Calculated properties

According to HSE06+D3, Cd2Al2Se3Te2 (No. 164) (using the Mg2Al2Se3Te2 cell parameters) has a lowest ω_opt(Γ) (< 0 if imaginary) of 29.61 cm⁻¹. According to r²SCAN+rVV10 with HSE06 band edges, tetragonal ZnSiAs2(100) grown on high-temperature BaSiO3(001) has a valence-band offset (ZnSiAs2 minus BaSiO3) of 3.06 eV and a conduction-band offset (ZnSiAs2 minus BaSiO3) of -1.70 eV. According to HSE06 + spin-orbit coupling, p-type conduction in cubic antiperovskite Ca3GeO (No. 221) has a Seebeck coefficient at 600 K and a carrier concentration of 1e+18 cm⁻³ of 398 μV/K, a Seebeck coefficient at 600 K and a carrier concentration of 1e+19 cm⁻³ of 248 μV/K and a Seebeck coefficient at 600 K and a carrier concentration of 1e+20 cm⁻³ of 115 μV/K. According to HSE06, Sr2Hf7O16 (No. 148) has a calculated minimum direct band gap of 6.34 eV and a calculated band gap with SOC of 6.14 eV. At the r²SCAN + spin-orbit coupling level, Ag3O (No. 162) (remark: The undoped crystal's own electrons and holes change the coefficient by 10 μV/K or more up to 10²¹ per cm³ at 300 K, up to 10²¹ at 600 K and up to 10²¹ at 900 K, and the second set's often at heavier doping and lower temperature too. Those values, of which some even have their sign reversed, hang on the overlap, and on giving electrons and holes the same relaxation time. r2SCAN can close a real gap. HSE06 gives these bands no gap) shows a 300 K conductivity-to-relaxation-time ratio (undoped) of 64 ×10¹⁸ per Ω m s, a 600 K conductivity-to-relaxation-time ratio (undoped) of 67 ×10¹⁸ per Ω m s and a 900 K conductivity-to-relaxation-time ratio (undoped) of 72 ×10¹⁸ per Ω m s. According to PET-OMat-S+D3(BJ) (machine-learned potential), a 2D sheet of silicon disulfide (bilayer, 180° twist, S above subsurface S) has a bilayer E_bind per unit area of 0.315 J m-2. According to r2SCAN, RhZnAl4 (No. 141) has an unscreened plasma energy of the conduction electrons of 6.57 eV, a ħω of the lowest plasmon of 16.05 eV, a localised surface plasmon Q factor (−ε1/ε2) for 633 nm light of 1.2, a solar absorptance αs (opaque) of 28 %, a daylight transmittance of a 10 nm film of 46 % and a spectral extent of optical hyperbolicity of 0.00 eV. According to r2SCAN, ZrGaGe (No. 141) has a G of 70 GPa and a modulus of elasticity in tension of 173 GPa. At the r2SCAN level, Sr4Ir3C5 (No. 12) shows a ΔHf of -0.23 eV/atom. At the r²SCAN+U and HSE06 level, Ba2CoSbO6 (No. 139) shows an ε∞ of 4.96, a lattice contribution to the static dielectric constant of 19.5, a n of 2.23, a double refraction of 0.239, a normal-incidence reflectivity from ε∞ of 0.145 and an electronic dipole polarizability of 18.2 Å³ per formula unit. At the r2SCAN level, Ba2ScGaO5 (No. 74) shows a C11 of 223 GPa, a C12 of 56.9 GPa, a C13 of 66.4 GPa, a C22 of 181 GPa, a C23 of 87.3 GPa and a C33 of 215 GPa. According to r²SCAN+SOC, As substituting for Si in Ta4SiSe8 (No. 216) (on 1 of 4 sublattice sites) has an electronic density of states near the Fermi level (within about 0.4 eV) of 0.461 states/eV per atom. At the PBEsol level, S substituting for N (next to 1 Al and 3 Ga) in ordered Ga2.5Al0.5N2P (No. 143) (on 1 of 12 sublattice sites) shows a calculated largest eigenvalue gap in the neighborhood of the Fermi level of 0.454 eV and a calculated energy gap between occupied and unoccupied states of 0.000 eV. At the r²SCAN shifted to the HSE06 gap level, Na2PbNpS4 (No. 10) shows a calculated E_onset − Eg of 0.30 eV, a direct optical absorption onset E_onset at 10 μm⁻¹ of 3.53 eV, a linear absorption coefficient (direct transitions, 589 nm) of 3.2 per μm and an ideal PCE at 0.5 μm absorber thickness (direct transitions only) of 19.2 %. According to r2SCAN, ordered Rb1.5Li0.5CrO4 (No. 164) has a nearest-neighbour Cr–O distance of 1.62 Å, a nearest-neighbour Li–O distance of 2.28 Å and a nearest-neighbour Rb–O distance of 2.78 Å. At the r²SCAN+U shifted to the HSE06 gap level, Ca5FeSi6O18 (P-1) shows a refractive index at 589 nm in a direction 39° from the b axis of 1.67, a refractive index at 589 nm in a direction 5° from the a axis of 1.68 and a RI at 589 nm (53° from the c axis) of 1.68. At the r2SCAN level, GdCrB4 (No. 55) shows a calculated energy gap of 0.00 eV. At the HSE06 level, CrI2F2 (Cmmm) shows a maximum absolute local magnetic moment on Cr (atomic-sphere integration) of 2.54 μB. According to r2SCAN, Cu2Al3 (No. 164) has a Cu phonon band center of 161 cm⁻¹ and an Al phonon band center of 260 cm⁻¹. According to r²SCAN+rVV10, LaY3Se6 (No. 11) has a G of 30 GPa and a modulus of elasticity in tension of 79 GPa. At the HSE06 level, La2MgCrO6 (No. 2) shows a calculated energy gap of 2.45 eV. At the r²SCAN shifted to the HSE06 gap level, Tb2Au5F21 (No. 2) shows a refractive index at 589 nm in a direction 41° from the b axis of 1.64, a refractive index at 589 nm in a direction 50° from the b axis of 1.71 and a refractive index at 589 nm in a direction 33° from the a axis of 1.72. According to HSE06 + spin-orbit coupling, electron carriers in Ga8As7N (No. 216) has a maximum S²σ/τ at 300 K of 3.5 ×10¹⁰ W/(m K² s), a maximum S²σ/τ at 600 K of 5.5 ×10¹⁰ W/(m K² s) and a maximum S²σ/τ at 900 K of 8.0 ×10¹⁰ W/(m K² s). At the r²SCAN + spin-orbit coupling level, p-type conduction in BaZn(CO3)2 (No. 148) (remark: The holes are so heavy that they may hop rather than move in bands, which the calculation assumes) shows a Seebeck coefficient at 300 K and a carrier concentration of 1e+18 cm⁻³ of 845 μV/K, a Seebeck coefficient at 300 K and a carrier concentration of 1e+19 cm⁻³ of 647 μV/K, a Seebeck coefficient at 300 K and a carrier concentration of 1e+20 cm⁻³ of 448 μV/K and a Seebeck coefficient at 300 K and a carrier concentration of 1e+21 cm⁻³ of 250 μV/K.